Computed values

According to mBEEF, tetragonal CuRh$_5$Fe$_2$ in I4/mmm, no. 139 has a total magnetization of 0.20 μB per formula unit. At the r2SCAN level, cubic MnPbO$_3$ in Fd$\bar{3}$m, no. 227 shows a magnetic moment per formula unit of 2.66 μB. According to r2SCAN, trigonal VMnSe$_2$ in P$\bar{3}$m1, no. 164 has a total magnetization of 0.00 μB per formula unit. According to HSE06+D3, orthorhombic Bi$_4$As$_2$S$_3$ in Pnma, no. 62 has a magnetic moment of 0.00 μB per formula unit. At the PBEsol level, orthorhombic Al$_4$PtCoIr$_2$ in Cmmm, no. 65 (remark: another spin order may be lower) shows a total magnetization of 0.90 μB per formula unit. At the HSEsol level, Cs2HgSe2 in I4/mmm shows a net moment per formula unit of 0.00 μB. At the r²SCAN+rVV10 level, tetragonal SnBi$_2$O$_4$ in P4mm, no. 99 shows a total spin moment of 0.00 μB per formula unit. According to r²SCAN+U, triclinic CrMg$_3$Na$_6$Si$_2$O$_{12}$ in P1, no. 1 (remark: the magnetic order is undecided) has a total magnetic moment per formula unit of 2.00 μ_B. According to vdW-DF3-opt2, Heusler AlHfNi$_2$ has a net magnetic moment of 0.00 μB/formula unit. At the r2SCAN level, orthorhombic GaTi$_3$O in Cmcm, no. 63 shows a total magnetic moment of 0.00 μB/formula unit. According to r2SCAN, monoclinic Hf$_2$MnNaF$_{11}$ in C2/m, no. 12 (remark: another spin order may be lower) has a magnetic moment of 5.00 μB/formula unit. At the r²SCAN+rVV10 level, hexagonal Nb$_8$TlP$_4$Se$_8$ in P$\bar{6}$m2, no. 187 shows a magnetic moment of 0.00 μB per formula unit. According to mTASK, BaHo2PdO5 in P4/mbm (remark: other calculations of this phase find no net moment) has a total spin moment per formula unit of 8.00 μB. According to r2SCAN, Li2Mn3O(BO3)2 in Cc has a magnetic moment of 5.00 μB/formula unit. At the r2SCAN level, tetragonal HgSiSb$_2$ in I$\bar{4}$2d, no. 122 shows a net magnetic moment of 0.00 μB/formula unit. At the r2SCAN level, monoclinic TcO$_2$ in P2$_1$/c, no. 14 shows a magnetic moment of 0.00 μB per formula unit. At the r2SCAN level, Li2MnN2 in P-3m1 shows a total magnetic moment per formula unit of 0.00 μB. According to r2SCAN, TlCd(NO2)3 in R3 has a total magnetic moment of 0.00 μB per formula unit. According to HSE12s, rhombohedral AuPt$_2$Fe in R$\bar{3}$m, no. 166 (remark: doubtful: the run may have ended in a false, metastable or unconverged electronic or spin state; other calculations of this phase find no net moment) has a total spin moment of 4.19 μB/formula unit. At the r2SCAN level, monoclinic SnCr$_2$Na$_2$Se$_6$ in C2/m, no. 12 shows a magnetic moment of 0.00 μB per formula unit. At the r2SCAN level, LiScZr15O31 in P1 shows a total magnetic moment per formula unit of 0.00 μ_B. According to r²SCAN+rVV10, rhombohedral SbAsI$_3$Br$_3$ in R3, no. 146 has a total spin moment per formula unit of 0.00 μB. At the r²SCAN+rVV10 level, CrMoSe2S2 in P-6m2 shows a magnetic moment of 0.00 μB/formula unit. At the r²SCAN+rVV10 level, TlAg2CaCl8 in P2/m shows a total magnetic moment of 0.00 μB per formula unit.